First-principles data

At the r2SCAN+rVV10 level, the V(In)⁰ defect in zinc-blende indium phosphide [F4̄3m, cubic] (in the indium-rich limit) shows an unrelaxed defect formation energy of 5.08 eV.

At the DFT (r2SCAN) level, the V(F)⁰ defect in Ag₂MgInF₇ weberite (Wyckoff position 8h (0, 0.1, 0.27), in the F-rich limit) shows an unrelaxed defect formation energy of 4.83 eV and a total magnetic moment change ΔM of 1 Bohr magnetons.

At the DFT (r2SCAN) level, the V(O)⁰ defect in triclinic Y₃BiO₇ [P1̄, triclinic] (Wyckoff 2i, x = 0.3, y = 0.07, z = 0.51, oxygen-rich growth) shows an unrelaxed defect formation energy of 3.64 eV and a total magnetic moment change ΔM of 0.0 Bohr magnetons.